Calculated properties

## a-Ge0.16Si0.4Te0.44
r2SCAN+rVV10 results
remark: a learned potential made the glass
density: 4.380 g/cc
elastic modulus: 34.807 GPa
average coordination number: 3.130
bond length (mean): 2.508 angstrom
formation energy: 0.080 eV atom⁻¹

## orthorhombic Sc6Co2Cu (Immm)
DFT (r2SCAN) results
elastic tensor component C44: 25.2 GPa
elastic tensor component C55: 27.7 GPa
elastic tensor component C66: 38.0 GPa

## rutile SnO2 (P42/mnm), (F_O–F_O) defect complex
DFT (r2SCAN) results
binding energy of the complex (F_O^{•} + F_O^{•} -> (F_O-F_O)^{••}, energy released on pairing): -0.24 eV

## tetragonal Rb2AuH5 (I4mm), +3.6% biaxial strain in the (001) plane, other dimensions held
DFT (PBEsol) results
lowest ω_opt(Γ) (< 0 if imaginary): 55.09 cm^-1

## CuMgAuO4 (Imma)
r2SCAN+U results
zz component of the Cu electric-field-gradient tensor in its principal axis system: -15.3 ×10²¹ V/m²
ηQ(Cu): 0.19
Cu quadrupolar coupling magnitude: 81.2 MHz
highest ν_NQR(Cu): 40.8 MHz
zz component of the Mg electric-field-gradient tensor in its principal axis system: -0.36 ×10²¹ V/m²
ηQ(Mg): 0.70

## trigonal InGa3Te2S2 (P3m1)
vdW-DF3-opt1 results
volume: 27 Å³/atom

## MgTiPdZn (F-43m)
DFT (r2SCAN) results
mean Bader effective charge QB of Mg: 1.58 e
mean Bader effective charge QB of Ti: 1.31 e
mean Bader effective charge QB of Pd: -1.96 e
mean Bader effective charge QB of Zn: -0.92 e

## tetragonal Li2Mg2PdAuGa2 (P-4m2)
DFT (r2SCAN) results
CIE L*: 84
colour parameter a*: 13
b*: 48
CIELAB chroma C*: 50